{"formula": "Re3MoCN", "sg": "P3m1", "xc": "DFT (r2SCAN)", "cell volume [Å³]": 69.54, "number of formula units Z": 1, "volume per atom [Å³]": 11.59}
{"formula": "ordered In0.5Al0.5As", "sg": "P-6m2", "xc": "DFT (r2SCAN)", "cell volume (4 atoms) [Å³]": 99.90, "volume per atom [Å³]": 24.97}
{"formula": "cubic strontium stannate", "xc": "DFT (PBEsol)", "cell volume (5 atoms) [Å³]": 66.69, "volume per atom [Å³]": 13.34}
{"formula": "cadmium metavanadate", "sg": "C2/m", "xc": "DFT (r2SCAN)", "cell volume (18 atoms) [Å³]": 245.2}
{"formula": "In4IrLi", "sg": "Cmme", "xc": "DFT (r2SCAN)", "cell volume [Å³]": 520.3, "number of atoms in the cell": 24}
{"formula": "Zn5Se4Te", "sg": "R3m", "xc": "SevenNet-0 (machine-learned potential)", "cell volume (hexagonal axes) [Å³]": 742.5, "number of formula units Z": 3, "volume per atom [Å³]": 24.75}
{"formula": "Sr3Li4Si2N6", "sg": "C2/m", "xc": "DFT (r2SCAN)", "cell volume (Z = 2) [Å³]": 380.1}
{"formula": "MnP-type NiSi", "sg": "Pnma", "xc": "DFT (r2SCAN)", "cell volume [Å³]": 95.20, "number of formula units Z": 4}
{"formula": "ordered TlMg0.5Cd0.5Br3", "sg": "R-3", "xc": "r2SCAN+rVV10", "cell volume (hexagonal axes, 30 atoms) [Å³]": 893.7}
{"formula": "double perovskite tricalcium tungstate", "xc": "hybrid DFT (HSE06)", "cell volume [Å³]": 257.2, "number of formula units Z": 2}
{"formula": "CuHg2BSe4", "sg": "I-4", "xc": "DFT (r2SCAN)", "cell volume [Å³]": 359.0, "number of atoms in the cell": 16}
{"formula": "Ag2YLaTe4", "sg": "P21", "xc": "MACE-MPA-0+D3(BJ) (machine-learned potential)", "cell volume (Z = 2) [Å³]": 477.4}
{"formula": "Pd2ZrGa", "sg": "Fm-3m", "xc": "B3LYP", "cell volume (Z = 4) [Å³]": 274.7}
{"formula": "Cs2Pd3Se4", "sg": "Fmmm", "xc": "DFT (r2SCAN)", "cell volume (Z = 4) [Å³]": 1066, "volume per atom [Å³]": 29.62}
{"formula": "Ru2Mg7O9", "sg": "P-31m", "xc": "DFT (r2SCAN)", "cell volume [Å³]": 171.5, "number of formula units Z": 1}
{"formula": "calcium iodide", "sg": "R-3m", "xc": "r2SCAN+D3(BJ)", "cell volume (hexagonal axes) [Å³]": 367.4, "number of formula units Z": 3}